Computed values

At the PET-OMat-S (machine-learned potential) level, CuAuSn (R3̄m) shows an elastic modulus C11 of 117.0 GPa, an elastic modulus C12 of 76.88 GPa, an elastic modulus C13 of 66.25 GPa, an elastic modulus C33 of 108.4 GPa and an elastic modulus C44 of -8.68 GPa.
At the DFT (PBEsol) level, In2GeO (R-3m) shows an elastic modulus C11 of 69.07 GPa, an elastic modulus C12 of 90.35 GPa, an elastic modulus C13 of 56.94 GPa, an elastic modulus C33 of 91.06 GPa and an elastic modulus C44 of -2.88 GPa.
At the r2SCAN meta-GGA level, Rh₂CuAl₄ (I4/mmm) (remark: doubtful: the cell is unstable against strain in DFT) shows an elastic modulus C11 of 134.6 GPa, an elastic modulus C12 of 183.4 GPa, an elastic modulus C13 of 88.68 GPa, an elastic modulus C33 of 252.4 GPa and an elastic modulus C44 of 88.65 GPa.
According to SevenNet-0 (machine-learned potential), Li₂NaNbSe₄ (I4̄2m) (remark: doubtful: the cell is unstable against strain in DFT) has an elastic modulus C11 of 46.90 GPa, an elastic modulus C12 of 13.39 GPa, an elastic modulus C13 of 12.61 GPa, an elastic modulus C33 of 10.11 GPa and an elastic modulus C44 of 6.27 GPa.
According to r2SCAN meta-GGA, SbTlF₆ (R3̄) has an elastic modulus C11 of 15.58 GPa, an elastic modulus C12 of 9.46 GPa, an elastic modulus C13 of 5.87 GPa, an elastic modulus C33 of 10.02 GPa and an elastic modulus C44 of 4.46 GPa.